When ZrZnAl4 (Cmmm, #65) is calculated with r²SCAN, the mean atoms-in-molecules (AIM) charge on Zr is 0.95 e, the mean atoms-in-molecules (AIM) charge on Zn is -0.61 e and the mean atoms-in-molecules (AIM) charge on Al is -0.08 e.

When C40H18F10O8 (P-1, #2) is calculated with r²SCAN+rVV10, the mean atoms-in-molecules (AIM) charge on C is 0.35 e, the mean atoms-in-molecules (AIM) charge on H is 0.10 e, the mean atoms-in-molecules (AIM) charge on O is -1.16 e and the mean atoms-in-molecules (AIM) charge on F is -0.67 e.

When NaTl2USe4 (P2/m, #10) is calculated with r²SCAN+rVV10, the mean atoms-in-molecules (AIM) charge on Na is 0.85 e, the mean atoms-in-molecules (AIM) charge on Tl is 0.57 e, the mean atoms-in-molecules (AIM) charge on U is 1.97 e and the mean atoms-in-molecules (AIM) charge on Se is -0.99 e.

We ran r²SCAN on V4Al5 (C2/m, #12) and found that its mean atoms-in-molecules (AIM) charge on V is 0.08 e and its mean atoms-in-molecules (AIM) charge on Al is -0.06 e.

We ran r²SCAN on Rh5Zn4In (P4/mmm, #123) and found that its mean atoms-in-molecules (AIM) charge on Rh is -0.51 e, its mean atoms-in-molecules (AIM) charge on Zn is 0.46 e and its mean atoms-in-molecules (AIM) charge on In is 0.70 e.

When Zn2InGa9 (I41/amd) is calculated with r²SCAN, the mean atoms-in-molecules (AIM) charge on Zn is -0.03 e, the mean atoms-in-molecules (AIM) charge on In is 0.35 e and the mean atoms-in-molecules (AIM) charge on Ga is -0.03 e.

We ran r²SCAN on RbK4H5 (C2/m, #12) and found that its mean atoms-in-molecules (AIM) charge on Rb is 0.77 e, its mean atoms-in-molecules (AIM) charge on K is 0.79 e and its mean atoms-in-molecules (AIM) charge on H is -0.78 e.

We ran r²SCAN+rVV10 on C14H14INO (P21) and found that its mean atoms-in-molecules (AIM) charge on C is 0.11 e, its mean atoms-in-molecules (AIM) charge on H is 0.07 e, its mean atoms-in-molecules (AIM) charge on O is -1.21 e, its mean atoms-in-molecules (AIM) charge on N is -1.36 e and its mean atoms-in-molecules (AIM) charge on I is 0.09 e.